Simulation summary

## BeBS2 [I-42m]
r2SCAN+rVV10 results
volume of the conventional unit cell (16 atoms): 267.5 Å³

## SrAuP [P-6m2, no. 187]
r2SCAN results
volume of the conventional unit cell: 69.71 Å³
number of atoms in the cell: 3

## NiMn12Cl26 [P-3, no. 147]
r2SCAN+U results
volume of the conventional unit cell (39 atoms): 893.5 Å³

## MgZnRb2F6 [Fm-3m, no. 225]
r2SCAN results
volume of the conventional unit cell: 544.5 Å³
number of formula units Z: 4

## PbMgSe2 [P3m1]
PBE results
volume of the conventional unit cell (4 atoms): 132.0 Å³
volume per atom: 33.01 Å³

## CdZn3Se4 [I-42m, no. 121]
r2SCAN+rVV10 results
volume of the conventional unit cell: 380.8 Å³
number of formula units Z: 2

## layered lithium niobite
PBEsol results
volume of the conventional unit cell (8 atoms): 75.22 Å³

## Cu2Al2Se2TeS [P1, no. 1]
MS0 results
volume of the conventional unit cell (8 atoms): 175.7 Å³